Crystal & Symmetry & Theory & Remark & Result \\
\hline
SrLaAsS & R3m & r²SCAN+rVV10 & - & cell volume (hexagonal axes, Z = 3) 344.3 Å³; volume per atom 28.69 Å³ \\
Cu$_2$RhCo$_4$Ni & P4/mmm & GGA-PBEsol & - & cell volume (8 atoms) 89.11 Å³; volume per atom 11.14 Å³ \\
HfTiPt9In & I4/mmm & GGA-PBEsol & - & cell volume (48 atoms) 743.6 Å³ \\
RuCo$_4$NiCu$_2$ & Immm & r²SCAN & - & cell volume (Z = 2) 184.4 Å³ \\
SrMg$_2$Sn$_2$ & P4/nmm & r²SCAN & - & cell volume 279.2 Å³; number of atoms in the cell 10 \\
tolbachite (CuCl$_2$) & C2/m & rVV10 & - & cell volume 130.9 Å³; number of atoms in the cell 6; volume per atom 21.82 Å³ \\
GdVO$_4$ & I4$_1$/amd & PBE0 & - & cell volume (Z = 4) 329.8 Å³ \\
YZrPd$_2$Sb$_2$ & P$\bar{3}$m1 & LDA & - & cell volume (6 atoms) 120.6 Å³ \\
ScAu$_2$ & I4/mmm & r²SCAN & - & cell volume 109.9 Å³; number of atoms in the cell 6 \\
GaVO$_4$ & P1 & PET-MAD-S 1.6+D3(BJ) (machine-learned potential) & - & cell volume 278.1 Å³; number of formula units Z 4 \\
rocksalt LaP & Fm$\bar{3}$m & GGA-PBE & - & cell volume (8 atoms) 221.3 Å³; volume per atom 27.67 Å³ \\
FeNi$_5$Ga$_2$ & I4/mmm & HSEsol & doubtful: it relaxed to a cell whose proportions differ from the given one's by over 8% & cell volume (16 atoms) 182.3 Å³ \\
CaPtP & Pmc2$_1$ & r²SCAN & - & cell volume 236.8 Å³; number of formula units Z 4; volume per atom 19.73 Å³ \\
Ba$_3$Pd$_6$In$_5$ & Immm & r²SCAN & - & cell volume (Z = 2) 672.0 Å³ \\
ZrSn2GeO8 & I-4 & LDA & - & cell volume 254.6 Å³; number of formula units Z 2; volume per atom 10.61 Å³ \\
PbMoO$_5$ & Amm2 & GGA-PBE & - & cell volume 226.0 Å³; number of formula units Z 2 \\
tetragonal BeAg2SnTe4 & I-4 & HSE & - & cell volume (16 atoms) 484.5 Å³; volume per atom 30.28 Å³ \\
CsCrCl$_3$ & Pm$\bar{3}$m & r²SCAN & - & cell volume 128.2 Å³; number of atoms in the cell 5 \\
Mg$_2$BeS$_3$ & Cc & r²SCAN-L & - & cell volume 463.3 Å³; number of formula units Z 4 \\
CrRe$_3$B$_2$ & Fmm2 & r²SCAN & - & cell volume 265.0 Å³; number of formula units Z 4 \\
ZrSe3 & Cmcm & rev-vdW-DF2 & - & cell volume (16 atoms) 387.2 Å³ \\
C$_{14}$H$_{10}$P$_4$ & P$\bar{1}$ & r²SCAN+D3(BJ) & - & cell volume 330.7 Å³; number of formula units Z 1 \\
CsOH & Cmc2$_1$ & r²SCAN0 & - & cell volume 220.0 Å³; number of atoms in the cell 12; volume per atom 18.33 Å³ \\
BaMg$_2$GaAlN$_4$ & I$\bar{4}$ & r²SCAN & - & cell volume (Z = 8) 946.8 Å³; volume per atom 13.15 Å³ \\